First-principles data

Within r2SCAN, Nb on Zr's site next to interstitial O in monoclinic ZrO2 [P21/c] (remark: Nb_Zr–O_i(+1) is lower with its parts further apart) is found to have a (2+/1+) level relative to the valence band maximum of 0.33 eV and a (1+/1-) level relative to the valence band maximum of 1.34 eV.

BiSbS3 [C2/m] was studied in r2SCAN+rVV10 (remark: elastically unstable), where its volumetric mass density equals 5.56 g/cm³.

BaSr2CaSb2O [I4mm] (at 600 K) was studied in r2SCAN+rVV10, where its κph ∥ a equals 1.4 W/m-K, its lattice thermal conductivity along the b axis equals 1.4 W/m-K and its lattice thermal conductivity along the c axis equals 0.57 W/m-K.

Ca3NTe [Pm-3m] was studied in r2SCAN, where its reflectance at 450 nm equals 20 %, its reflectance at 550 nm equals 9 %, its reflectance at 633 nm equals 8 % and its reflectance at 650 nm equals 12 %.

Within r2SCAN, Ti2VAuC [P4/mmm] is found to have a density of states at the Fermi energy including spin-orbit interaction of 0.47 per eV per atom.

Mg8Ca [I4/mmm] was studied in r2SCAN, where its density of states at the Fermi level equals 0.47 per eV per atom.

Within r2SCAN+rVV10 with HSE06 band edges, Cu vacancy in CuTiPSe5 [P-1] (site 2i at 0.04 0.35 0.37, in the growth that favours it most) (remark: further charges may be stable) is found to have an energy of defect formation with the Fermi level at the gap centre of 0.41 eV.

Within r2SCAN+U, InCo4BaO7 [P1] is found to have a root-mean-square displacement of Ba along one axis at 0 K of 0.043 Å, a root-mean-square displacement of Co along one axis at 0 K of 0.043 Å, a root-mean-square displacement of In along one axis at 0 K of 0.034 Å and a root-mean-square displacement of O along one axis at 0 K of 0.063 Å.

Rh4MnHf5 [P4/mmm] was studied in PBEsol, where its E_form equals -0.72 eV/atom.

Al0.1875Ga0.8125As/In0.0625Al0.9375As on GaAs(001) was studied in HSE06+SOC, where its conduction band offset (In0.0625Al0.9375As relative to Al0.1875Ga0.8125As) equals -0.008 eV, its valence band offset (Al0.1875Ga0.8125As relative to In0.0625Al0.9375As) equals 0.397 eV, its calculated bandgap of Al0.1875Ga0.8125As equals 1.534 eV and its calculated bandgap of In0.0625Al0.9375As equals 1.923 eV.

Within PBEsol, the (111) surface of RhNi3 [Pm-3m] (4.1 Å film) is found to have a vacuum work function of 5.19 eV.

Within r2SCAN+rVV10 shifted to the HSE06 gap, AgRbS [Cmcm] is found to have a RI (long-wavelength limit) of 2.08, an ε∞ of 4.35, an optical constant n at 589 nm of 2.18, a Δn (long-wavelength limit) of 0.229, a Δn at 589 nm of 0.271 and a V-number of 15.